Computed values

With DFT (LDA), we obtain for rock-salt indium(III) phosphide a density of states within about 0.2 eV of the Fermi level of 0.553 states/eV per atom and a mean Fermi velocity of 7.526 10⁵ m/s. With DFT-r2SCAN, we obtain for holmium chromium germanide (HoCr6Ge6) (space group Amm2) a states at the Fermi level per eV per atom of its element (Ho 5d) of 0.36, a states at the Fermi level per eV per atom of its element (Cr 3d) of 0.44, a states at the Fermi level per eV per atom of its element (Ge 4s) of 0.022 and a states at the Fermi level per eV per atom of its element (Ge 4p) of 0.12. With DFT-r2SCAN, we obtain for Pd5Zn (space group R32) a field gradient Vzz (Zn) of 0.31 ×10²¹ V/m², a field gradient's asymmetry (Zn) of 0.00, a quadrupole coupling size (Zn) of 0.918 MHz and a highest NQR line (Zn) of 0.275 MHz. With DFT-r2SCAN, we obtain for MgRuSn4 intermetallic (space group I4/mcm) an electron phonon coupling lambda of 0.26, a three lowest branches share of lambda of 14 %, a superconducting temperature of 0.00 K, a superconducting temperature anisotropic of 0.00 K, a Sommerfeld coefficient with phonon enhancement of 4.4 mJ/(K² mol of formula units) and a states of both spins at Fermi level of 0.25 per eV per atom.